DFT results

Formula	Symmetry	Case	Functional	Remark	Result
rutile-type zinc(II) fluoride	-	F_i defect, at the allowed chemical potentials that minimize its formation energy	r²SCAN with HSE06 band edges	-	energy of formation for net charge 0 with the electron chemical potential at the VBM 2.27 eV; energy of formation for net charge -1 with the electron chemical potential at the VBM 4.13 eV
Pt3CaO6	Cmmm, no. 65	V_O defect, 8p position, fractional coordinates 0.21, 0.37, 0, optimal growth conditions for forming the defect	r²SCAN with HSE06 band edges	further charges may be stable	energy of formation for net charge 0 with the electron chemical potential at the VBM 1.73 eV
AgKO	I4/mmm, no. 139	O_i defect, at the allowed chemical potentials that minimize its formation energy	r²SCAN with HSE06 band edges	-	energy of formation for net charge 0 with the electron chemical potential at the VBM 1.98 eV; energy of formation for net charge -1 with the electron chemical potential at the VBM 3.15 eV; energy of formation for net charge -2 with the electron chemical potential at the VBM 6.14 eV
RbCu2VS4	Ama2	N on S's site, site 4b at 0.25 0.3 0.51, in the growth that favours it most	r²SCAN with HSE06 band edges	-	energy of formation for net charge +1 with the electron chemical potential at the VBM 2.94 eV; energy of formation for net charge 0 with the electron chemical potential at the VBM 2.23 eV; energy of formation for net charge -1 with the electron chemical potential at the VBM 3.02 eV
antipolar orthorhombic zirconium(IV) oxide	-	Li_i defect, at the allowed chemical potentials that minimize its formation energy	r²SCAN with HSE06 band edges	further charges may be stable	energy of formation for net charge +1 with the electron chemical potential at the VBM -2.85 eV; energy of formation for net charge 0 with the electron chemical potential at the VBM 2.06 eV
Zr3La4O12	P1, no. 1	La_Zr defect, 1a site (0.84, 0.7, 0.46), most favorable growth conditions for the defect	r²SCAN with HSE06 band edges	further charges may be stable	energy of formation for net charge +1 with the electron chemical potential at the VBM -0.33 eV; energy of formation for net charge -1 with the electron chemical potential at the VBM 1.64 eV
pyrochlore LHO	Fd-3m, no. 227	Hf_i defect, at the allowed chemical potentials that minimize its formation energy	r²SCAN with HSE06 band edges	further charges may be stable	energy of formation for net charge +4 with the electron chemical potential at the VBM -12.76 eV; energy of formation for net charge +3 with the electron chemical potential at the VBM -8.69 eV; energy of formation for net charge +2 with the electron chemical potential at the VBM -4.58 eV; energy of formation for net charge +1 with the electron chemical potential at the VBM 0.30 eV; energy of formation for net charge 0 with the electron chemical potential at the VBM 5.02 eV; energy of formation for net charge -1 with the electron chemical potential at the VBM 9.97 eV
InScS3	Cmc2_1, no. 36	Mg_Sc defect, at the allowed chemical potentials that minimize its formation energy	r²SCAN+rVV10 with HSE06 band edges	-	energy of formation for net charge +1 with the electron chemical potential at the VBM 1.11 eV; energy of formation for net charge 0 with the electron chemical potential at the VBM 1.18 eV; energy of formation for net charge -1 with the electron chemical potential at the VBM 1.42 eV